Computed values

When LaSCl (P4/nmm, #129) is calculated with optB88-vdW, the unit cell volume (6 atoms) is 145.0 Å³ and the volume per atom is 24.16 Å³.

When V5Mo2 (R-3m, #166) is calculated with DFT-HSE06, the volume of the unit cell (hexagonal axes) is 287.0 Å³, the number of atoms in the cell is 21 and the volume per atom is 13.67 Å³.

When Os2N3F3 (C2, #5) is calculated with rev-vdW-DF2, the conventional cell volume is 194.7 Å³ and the number of formula units Z is 2.

When 2H-AuAlO2 is calculated with DFT-PBE, the unit cell volume is 91.76 Å³ and the number of atoms in the cell is 8.

When Zn4SSe3 (Cm, #8) is calculated with DFT-PBEsol, the unit-cell volume is 345.7 Å³ and the number of formula units Z is 2.

We ran PET-OMAD-S (machine-learned potential) on normal spinel Mg2TiO4 and found that its cell volume V is 588.5 Å³ and its number of formula units Z is 8.

When Fe3TiO6 (Cm, #8) is calculated with r²SCAN+U, the volume of the unit cell (80 atoms) is 907.2 Å³.

When Mn4Fe2GaGe (Amm2, #38) is calculated with DFT-r2SCAN, the volume of the conventional unit cell (16 atoms) is 207.8 Å³.

When La2TaN3O (Immm, #71) is calculated with MACE-MPA-0 (machine-learned potential), the volume of the conventional unit cell (14 atoms) is 209.4 Å³.

When antiperovskite La3InO is calculated with DFT-r2SCAN, the cell volume V is 131.5 Å³, the number of atoms in the cell is 5 and the volume per atom is 26.30 Å³.

We ran DFT-r2SCAN on CsIOF4 (Pnma, #62) and found that its cell volume V is 575.1 Å³, its number of formula units Z is 4 and its volume per atom is 20.54 Å³.

We ran DFT-PBEsol on VCu2 (Cmcm, #63) and found that its volume of the unit cell is 143.4 Å³ and its number of atoms in the cell is 12.

When L12 HfPt3 (Pm-3m) is calculated with MACE-MPA-0 (machine-learned potential), the cell volume is 65.23 Å³ and the number of formula units Z is 1.

We ran DFT-r2SCAN on Ho2Ni2Pb (Cmmm, #65) and found that its volume of the unit cell (Z = 2) is 202.6 Å³ and its volume per atom is 20.26 Å³.

We ran DFT (LDA) on Al3Nb3N8 (P-6, #174) and found that its cell volume is 190.7 Å³, its number of formula units Z is 1 and its volume per atom is 13.62 Å³.

We ran DFT-HSE06 on ordered In0.25Ga0.25Al0.5N (I-4, #82) and found that its unit cell volume (16 atoms) is 187.8 Å³.

We ran DFT-PBEsol on Ni3Cu4Al5 (Cmm2, #35) and found that its conventional cell volume is 310.1 Å³ and its number of atoms in the cell is 24.

We ran DFT-PBEsol on Pd5CdSe (P4/mmm) and found that its unit cell volume is 111.6 Å³, its number of atoms in the cell is 7 and its volume per atom is 15.94 Å³.

When Ag2PbNiCl8 (P2/m, #10) is calculated with r²SCAN+U+rVV10, the cell volume is 288.6 Å³ and the number of atoms in the cell is 12.

We ran EAM (force field) on CoPdNi2 (C2/m, #12) and found that its unit-cell volume (Z = 2) is 97.05 Å³.

We ran DFT-HSE06 on CaIn2Bi2 (P6_3/mmc, #194) and found that its unit cell volume is 344.1 Å³, its number of atoms in the cell is 10 and its volume per atom is 34.41 Å³.

We ran r²SCAN+rVV10 on SrPdPO6 (P312) and found that its cell volume V (9 atoms) is 110.6 Å³.

We ran PET-OMAD-S (machine-learned potential) on Mg6CdAl (P4/mmm, #123) and found that its cell volume (8 atoms) is 167.1 Å³.

We ran r²SCAN+rVV10 on SnTe2S6 (C2/m, #12) and found that its volume of the conventional unit cell (18 atoms) is 438.3 Å³.